Lu₈Si₅C [I4̄] / PET-OMat-S (machine-learned potential) (remark: without LO-TO splitting) / highest zone-center phonon frequency: 388 cm⁻¹
Ag₂Mg₂AsO₆ [C2/m] / r2SCAN / net magnetic moment: 0.08 μB per atom
ordered Ga₀.₇₅Al₀.₂₅N [P4̄3m] / HSE06 / computed band gap: 3.63 eV [measured: Ga0.75Al0.25N (alloy): optical gap = 4.2 eV (film, nanostructure, 10 K, approximate absorption edge, waveguide layer in GaN quantum dot heterostructure, photoluminescence excitation)]
Ni6Rh5Cu [Cmmm] / r2SCAN / mean Bader basin volume (Ni): 10.6 Å³ / mean Bader basin volume (Rh): 14.4 Å³ / mean Bader basin volume (Cu): 10.9 Å³
scandium zirconium oxide Sc₃ZrO₆ [P2₁/m], (301̄) face, terminated by O over 2 O, O and 2 O / r2SCAN / surface energy: 1.28 J/m²
barium lanthanum silicide Ba₅LaSi₆ [Pnma] / r2SCAN / energy above hull: 3 meV/atom / cohesive energy: 4.09 eV/atom / density: 4.31 g/cm³
protactinium hafnium molybdenum oxide PaHfMoO₆ [P3̄1c] / r²SCAN+U / formation energy: -3.21 eV per atom
3R-LaCuO₂, biaxial ε_∥ = -2.4%, (0001) plane / PBEsol / lowest optical phonon at the zone centre (negative if imaginary): 115.5 cm⁻¹
Nb₆CP₂ [C2/m] / HSE06 / density of states within about 0.4 eV of the Fermi level: 0.353 states/eV per atom
W₇₆Zn₂₄ glass / r2SCAN (remark: a learned potential made the glass; some cells are partly ordered; not converged) / thermopower at 300 K: 1.4 μV/K
InOF (indium oxyfluoride) [Fddd], electron transport / HSE06 with spin–orbit coupling / Seebeck coefficient at 300 K (doping 1e+18 per cm³): -329 μV/K / Seebeck coefficient at 300 K (doping 1e+19 per cm³): -148 μV/K / Seebeck coefficient at 300 K (doping 1e+20 per cm³): -40 μV/K
yttrium protactinium selenide Y₂Pa₂Se₇ [Imm2] / r²SCAN shifted to the HSE06 gap / computed onset above band gap: 0.02 eV / onset of direct absorption at 10 per μm: 0.55 eV / direct absorption at 589 nm: 19 per μm / efficiency of an ideal solar cell 0.5 μm thick by direct absorption: 12.8 %
Ga₅As₃Se₃ [Pmm2], F_Se, 1b (0, 0.5, 0.76) / r²SCAN+rVV10 with HSE06 band edges / transition level above valence band (+1/-1): 1.11 eV / transition level below conduction band (+1/-1): 0.36 eV
zinc manganese tungsten oxide Zn₂MnWO₆ [R3] / r²SCAN+U / electron density of states mass: 6.0 m_e / effective density of conduction states at 300 K: 3.7e+20 per cm³ / distance to the next conduction band of its spin: 0.08 eV / hole mass: 8.0 m_e / hole density of states mass: 18 m_e / effective density of valence states at 300 K: 1.9e+21 per cm³
thallium yttrium plutonium chloride TlYPuCl₆ [P3̄1c] / r²SCAN+U / magnetisation: 0.23 T
BaScSi [P4/nmm], (100) surface, 9.5 Å film / LDA (remark: doubtful: it includes the strain energy of another functional's geometry) / surface energy: 1.11 J/m²
C₁₂H₂₀CoN₆O₈S₂ [C2/m] / r²SCAN+rVV10 / energy above hull: 340 meV/atom / cohesive energy: 4.42 eV/atom / density: 1.65 g/cm³
ruthenium gallium boride Ru₃Ga₂B₂ [Cmmm], +3.6% uniaxial strain parallel to [001] / optPBE-vdW / density of states within about 0.2 eV of the Fermi level: 0.547 states/eV per atom
C₁₇H₁₂N₂O₄ [P1̄] / r²SCAN+rVV10 / electron mass (along b): 8.8 m_e
Ag-In compound Ag₂In, (001)-cut slab, film thickness ca. 12 Å, {0001} surface in the underlying hexagonal setting, Sn substitution at the outermost In positions / PBEsol / density of states within about 0.2 eV of the Fermi level: 0.319 states/eV per atom
palladium copper germanide Pd₆Cu₂Ge [P6̄2m], (101̄0) face, film 6.3 angstroms in thickness / r²SCAN+D3(BJ)+SOC / work function: 4.79 eV
Ti-W compound Ti₃W₂ [R3̄m] / HSE06 / density of states within about 0.2 eV of the Fermi level: 0.596 states/eV per atom
HfS₂ (hafnium disulphide) [P3̄m1] / r2SCAN / shear modulus: 20 GPa / Young's modulus: 49 GPa
Ca-Pd-Ag compound Ca₆PdAg [I4/mmm] / r2SCAN / volume: 32.5 Å³ per atom
Ba-Pb compound Ba₂Pb [Fm3̄m] / HSE06 / computed least direct gap: 0.48 eV / density: 5.21 g/cm³ / energy above competing phases: 52 meV/atom
potassium magnesium plutonium oxide K₂MgPuO₆ [Fm3̄m] / r2SCAN / electrons per atom (filled shells, K 3p): 6.0 / band centre from the valence band top (filled shells, K 3p): -11.13 eV / electrons per atom (filled shells, Pu 6d): 1.7 / band centre from the valence band top (filled shells, Pu 6d): -3.13 eV / electrons per atom (filled shells, Pu 5f): 4.7 / band centre from the valence band top (filled shells, Pu 5f): -2.33 eV
NbPtSi [P63mc] / PBEsol / bulk modulus: 203 GPa
sodium magnesium niobium oxide Na₂MgNb₄O₈ [R3̄m], gap: G0W0 / G0W0@r²SCAN / computed least direct gap by G0W0, before the exciton: 2.57 eV
cobalt aluminum selenide CoAl₂Se₄ [R3̄m] / r²SCAN+rVV10 / mean Bader charge (Co): 0.89 e / mean Bader charge (Al): 2.19 e / mean Bader charge (Se): -1.32 e
calcium titanium oxide CaTi₂O₄ [I4₁/a] / r²SCAN+U / formation energy: -3.21 eV per atom
chromium protactinium titanium oxide CrPaTiO₆ [P3̄1c] / HSE06 / computed band gap: 3.15 eV
CoIr2 [P-3m1] / r2SCAN / plasma frequency: 6.74 eV / rms Fermi velocity: 4.63 ×10⁵ m/s / resistivity times mean free path: 5.72 ×10⁻¹⁶ Ω m² / lowest plasma frequency: 4.25 eV / highest plasma frequency: 7.69 eV / resistivity times mean free path along best axis: 4.60 ×10⁻¹⁶ Ω m²